Computed values

compound  space group  theory  cell volume [Å³]  number of formula units Z  volume per atom [Å³]
WMoSeTe3  P3m1  DFT (LDA)  137.2  1  22.86